DFT results

compound & symmetry & case & method & theoretical minimum direct band gap [eV] \\
\hline
Cd$_6$S$_2$Se$_3$Te & No. 8 & (001) plane strained biaxially by -1.6% & PBE0-1/3 & 2.406 \\